[HSE06 hybrid DFT] KIrS2 (11-20) [P-3m1, no. 164], 11.0 Å thick: mean distance to the nearest neighbour = 2.514 Å, distance between the film's outermost nuclei = 10.53 Å, shortest distance between two atoms = 2.244 Å
[r2SCAN+rVV10] film of lead selenide (100) (Fm-3m) on tin(IV) fluoride (001) (I4/mmm): work of separation = 0.261 J/m², shortest distance across = 2.70 Å, interface dipole = -2.13 eV
[r2SCAN meta-GGA] HfNbMnFe [P4mm, no. 99]: field gradient Vzz (Fe) = -0.64 ×10²¹ V/m², field gradient's asymmetry (Fe) = 0.00
[MACE-MPA-0 (machine-learned potential)] wolframite-type InNbO4, +1.6% strain applied along the [100] axis: energy relative to the unstrained cell = 1.365 meV/atom, uniaxial stress, positive in tension = 2.195 GPa
[r2SCAN+rVV10] NiC8H12S4 [P-1, no. 2]: mean Bader charge (Ni) = 0.54 e, mean Bader charge (C) = -0.12 e, mean Bader charge (H) = 0.05 e, mean Bader charge (S) = -0.04 e
[r2SCAN+SOC] BeGaB [F-43m, no. 216]: formation energy = 0.14 eV/atom
[r2SCAN+rVV10] CsAgGa2Cl8 [P-3, no. 147]: distance to the next valence band = 0.00 eV
[r2SCAN meta-GGA] Zr3Rh4Zn [R-3m, no. 166]: states at the Fermi level = 0.80 per eV per atom
[r2SCAN meta-GGA] Sc2Fe2Si2C [C2/m, no. 12]: elastic constant (C44) = 118 GPa, elastic constant (C55) = 85.2 GPa, elastic constant (C66) = 78.3 GPa, elastic constant (C15) = 31.1 GPa, elastic constant (C25) = 16.1 GPa, elastic constant (C35) = -10.0 GPa
[r2SCAN meta-GGA] LaPd4CuZn2 [R-3m, no. 166]: resistivity times mean free path along worst axis = 15.0 ×10⁻¹⁶ Ω m²
[r2SCAN+U] CuZnRhO4 [Imma, no. 74]: spin polarisation at Fermi level = 100 %
[r2SCAN+rVV10] CsCuRhCl6 [C2, no. 5]: electron mass (at 7° from [101]) = 11 m_e, electron mass (along b) = 15 m_e